r²SCAN predicts that tetragonal TaPt (space group P4/mmm, no. 123) has a volume of the conventional unit cell (2 atoms) of 32.26 Å³ and a volume per atom of 16.13 Å³. PET-MAD-S 1.6 (machine-learned potential) gives NaAlS2 (space group R-3m) a unit cell volume (hexagonal axes) of 257.8 Å³ and a number of formula units Z of 3. GGA-PBEsol predicts that orthorhombic Mn2MoWPt2Ni2 (space group Fmmm, no. 69) (remark: doubtful) has a cell volume (32 atoms) of 412.6 Å³ and a volume per atom of 12.89 Å³. HSE gives triclinic Ba2MoO5 (space group P1, no. 1) a volume of the conventional unit cell (32 atoms) of 627.8 Å³ and a volume per atom of 19.62 Å³. r²SCAN+rVV10 gives monoclinic C11H10BrNO2 (space group P2_1, no. 4) a unit cell volume of 492.5 Å³ and a number of atoms in the cell of 50. r²SCAN predicts that orthorhombic LiAgF4 (space group Pbam, no. 55) has a unit cell volume of 147.4 Å³ and a number of atoms in the cell of 12. GGA-PBEsol gives LiPd2H (space group Fd-3m) a volume of the conventional unit cell of 475.4 Å³, a number of formula units Z of 8 and a volume per atom of 14.86 Å³. r²SCAN gives G-phase Nb6Co16Ge7 a unit cell volume of 1467 Å³ and a number of formula units Z of 4. r²SCAN predicts that wurtzite GaSb (space group P63mc) has a cell volume V (4 atoms) of 115.3 Å³. r²SCAN+rVV10 gives hexagonal boron nitride a unit cell volume (4 atoms) of 35.32 Å³. rev-vdW-DF2 gives 2H-WSSe a unit cell volume (6 atoms) of 116.7 Å³ and a volume per atom of 19.44 Å³. HSE predicts that rhombohedral HgZn4Te5 (space group R3m, no. 160) has a unit cell volume (hexagonal axes) of 907.1 Å³, a number of atoms in the cell of 30 and a volume per atom of 30.24 Å³. PET-OMAD-S (machine-learned potential) predicts that monoclinic InGa3P2Sb2 (space group C2, no. 5) has a unit cell volume of 402.2 Å³ and a number of formula units Z of 2. optB88-vdW gives trigonal ZrPt2SSe5 (space group P3m1, no. 156) a cell volume V (9 atoms) of 205.9 Å³ and a volume per atom of 22.88 Å³. HSE predicts that trigonal LaGeAsO6 (space group P312, no. 149) has a conventional cell volume (Z = 1) of 110.0 Å³ and a volume per atom of 12.22 Å³. GGA-PBEsol gives tetragonal MnNiO2 (space group I4_1/amd, no. 141) a unit-cell volume (16 atoms) of 151.5 Å³. r²SCAN gives Nb3Si (space group Pm-3m) a cell volume (4 atoms) of 66.82 Å³ and a volume per atom of 16.70 Å³. r²SCAN predicts that rhombohedral LaBi2FeO6 (space group R3, no. 146) has a conventional cell volume (hexagonal axes, 30 atoms) of 448.7 Å³ and a volume per atom of 14.96 Å³. r²SCAN+SOC gives hexagonal YTaN2 (space group P6_3/mmc, no. 194) a cell volume V (Z = 2) of 96.38 Å³. PBEsol+D3(BJ) predicts that SrZn3Si (space group I4mm) has a volume of the conventional unit cell (10 atoms) of 179.7 Å³. SevenNet-0 (machine-learned potential) predicts that triclinic SnSiGeO6 (space group P1, no. 1) has a cell volume V of 137.4 Å³, a number of atoms in the cell of 9 and a volume per atom of 15.27 Å³. r²SCAN predicts that rhombohedral Sc2SbTe (space group R-3m, no. 166) has a cell volume (hexagonal axes, Z = 3) of 306.5 Å³. GGA-PBEsol gives monoclinic Fe5Ni2 (space group C2/m, no. 12) a unit cell volume of 152.8 Å³ and a number of atoms in the cell of 14. PET-OMat-S (machine-learned potential) predicts that tetragonal Rb3RhO4 (space group I4/mmm, no. 139) has a unit cell volume (Z = 2) of 335.1 Å³ and a volume per atom of 20.95 Å³. r²SCAN+SOC predicts that Ga13CN (space group R3m) has a unit cell volume (hexagonal axes, 45 atoms) of 861.7 Å³. GGA-PBEsol predicts that monoclinic GaAl3N4 (space group C2/m, no. 12) has a unit cell volume of 137.1 Å³ and a number of formula units Z of 2. r²SCAN gives tetragonal LaNiSb2 (space group P4/nmm, no. 129) a unit cell volume (8 atoms) of 197.2 Å³ and a volume per atom of 24.65 Å³. MS-PBEl predicts that CsRbMgCdP2 (space group Pmm2) has a unit-cell volume of 180.3 Å³, a number of formula units Z of 1 and a volume per atom of 30.04 Å³. r²SCAN gives tetragonal V4Mo4Cr (space group I4/mmm, no. 139) a cell volume V (18 atoms) of 252.7 Å³. r²SCAN predicts that trigonal ReFe3Si2 (space group P-3m1, no. 164) has a conventional cell volume of 70.98 Å³ and a number of formula units Z of 1. LDA predicts that rhombohedral LuBSe3 (space group R-3c, no. 167) has a unit cell volume (hexagonal axes, Z = 6) of 685.5 Å³. rigid-ion Morse (force field) gives monoclinic SnSi2O6 (space group C2, no. 5) a cell volume (18 atoms) of 266.9 Å³ and a volume per atom of 14.83 Å³.